Simulation summary

At the r2SCAN level, Ag5Hf3 (P4/mmm) shows a V/N of 19.0 Å³ per atom.
At the r2SCAN with HSE06 band edges level, an interstitial H atom (H_{i}) in La2O4 (C2/m) shows an E(+1/−1) - E_VBM of 1.66 eV and an E_CBM - E(+1/−1) of 3.62 eV.
According to r2SCAN, W3Nb5 (P4/mmm) has a hyperbolic window width of 0.00 eV and an average interband contribution to Im(ε) in the 800–2500 nm range of 36.
According to MACE-MPA-0+D3(BJ) (machine-learned potential), a Sb-on-S substitution (SbS) (site 3 of 3) in ordered Mg0.5Cd0.5S0.5Se0.5 (P3m1) (1 of 9 replaced) has an energy of substitution of 2.93 eV.
According to r2SCAN+rVV10, CaRbCl3 (I4/mcm) has a magnitude of the Ca quadrupole coupling constant of 0.484 MHz and a highest zero-field quadrupole resonance frequency of the Ca nuclei of 0.104 MHz.
At the r2SCAN+rVV10 level, amorphous Zr66Sc22Al6Nb6 oxide (remark: a learned potential made the glass) shows a mass density (ρ) of 5.08 g/cm^3.
At the HSE06 level, the Ti 2p3/2 core level of BaSrTi2O6 (I4mm) shows a core-electron binding energy (CEBE) measured from the VB top of 455.52 eV.
According to r2SCAN, CuPd3Pt2 (P4/mmm) (-0.8% [100] uniaxial strain) has a mean density of states in a window of roughly ±0.2 eV centred on EF of 1.435 states/eV per atom, a strain energy per atom of 0.543 meV atom⁻¹ and a uniaxial stress (+ tensile, − compressive) of -1.515 GPa.